1. K2MnBr4 (space group P21/m): r²SCAN+U+rVV10 electron effective mass m* 0.47 m_0
2. ErRhSn (space group P-62m): r2SCAN Er phonon band center 97 cm⁻¹, Rh phonon band center 122 cm⁻¹, Sn phonon band center 132 cm⁻¹
3. Ca2Ni2In (space group Cmmm): r2SCAN unscreened free-electron (Drude) plasma energy 4.52 eV, minimum unscreened ħω_p over polarizations 4.45 eV, lowest bulk plasmon energy 10.88 eV, Q_LSP (−ε′/ε″) at 633 nm 0.41, solar absorptivity of the opaque material 38 %, daylight transmittance of a 10 nm film 30 %
4. 15R-ZnS (space group R3m): r2SCAN electron density-of-states effective mass 0.20 m_0, effective DOS N_c (T = 300 K) 2.3e+18 cm^-3, CB1–CB2 separation 0.86 eV, hole effective mass m_p* 1.1 m_0, density-of-states mass m_d* for holes 1.7 m_0, effective density of states at the valence band edge at room temperature 5.7e+19 cm^-3; vs observed: ZnS (phase not stated): hole mass 0.59 m_e
5. CdP2 (space group Pna21), Tl substituting for Cd, 1 in 8: LDA (remark: doubtful: it includes the strain energy of another functional's geometry) ΔE_sub 1.28 eV
6. Ba2Sc2O5 (space group P4/mmm), Ti substituting for Sc, 1 in 8: optB88-vdW+U calculated maximum gap around the Fermi energy 1.379 eV, calculated occupied-unoccupied gap 0.000 eV
7. Cu2SnTe3 (space group Cmc21): r2SCAN DOS within ~0.4 eV of E_F 0.242 states/eV per atom
8. Co2CrGe (space group P4/mmm): r²SCAN + spin-orbit coupling μ₀M_spin 1.01 T
9. Nb12InAl3 (space group Pmmm), ε_[010] = -0.75%, uniaxial: r2SCAN mean atomic volume 17.7 Å^3/atom
10. Ba5Au2Sn (space group I4/mcm): r2SCAN (remark: metallic, and in good metals electrons carry most of the heat) B/G 2.96, speed of sound (longitudinal) 2.35 km s⁻¹, speed of sound (transverse waves) 1.14 km s⁻¹, average acoustic velocity 1.28 km s⁻¹, Debye temperature 112 K, minimum lattice contribution to the thermal conductivity 0.22 W/m·K
11. FeAu4 (space group I4/mmm): r2SCAN formation enthalpy 0.03 eV atom⁻¹
12. LiYbAlF6 (space group P-31c): r²SCAN + spin-orbit coupling (remark: The undoped crystal's own electrons and holes change the coefficient by 10 μV/K or more up to 10²¹ per cm³ at 300 K, up to 10²¹ at 600 K and up to 10²¹ at 900 K, and the second set's often at heavier doping and lower temperature too. Those values, of which some even have their sign reversed, hang on the overlap, and on giving electrons and holes the same relaxation time. r2SCAN can close a real gap; The holes are so heavy that they may hop rather than move in bands, which the calculation assumes) S (undoped, 300 K) -37 μV K⁻¹, S (undoped, 600 K) -51 μV K⁻¹, S (undoped, 900 K) -60 μV K⁻¹